[r2SCAN] tetragonal ordered Ta0.5Nb2.5Pt [P-4m2, No. 115]: interband ε2 (0.5 eV) = 112, interband ε2 (0.75 eV) = 87, interband ε2 (1 eV) = 60, interband ε2 (1.25 eV) = 49, interband ε2 (1.5 eV) = 47, interband ε2 (2 eV) = 34
[r2SCAN] tetragonal intermetallic Mg2Zn2In [P4/mbm, No. 127]: interband ε2 (3 eV) = 11, interband ε2 (5 eV) = 1.7
[r2SCAN] orthorhombic lanthanum indium sulfide LaIn2S4 [Cmcm, No. 63]: interband ε2 (0.5 eV) = 7.6, interband ε2 (0.75 eV) = 6.1, interband ε2 (1 eV) = 5.4, interband ε2 (1.25 eV) = 4.0, interband ε2 (1.5 eV) = 3.3, interband ε2 (2 eV) = 2.2
[r2SCAN+rVV10] monoclinic HgIBr3 [C2/m, No. 12]: interband ε2 (0.5 eV) = 2.6, interband ε2 (0.75 eV) = 0.32, interband ε2 (1 eV) = 0.08, interband ε2 (1.25 eV) = 0.12, interband ε2 (1.5 eV) = 0.19, interband ε2 (2 eV) = 0.79
[r2SCAN] CaNi2Si3 [C2/m]: interband ε2 (0.5 eV) = 62, interband ε2 (0.75 eV) = 48, interband ε2 (1 eV) = 36, interband ε2 (1.25 eV) = 23, interband ε2 (1.5 eV) = 18, interband ε2 (2 eV) = 17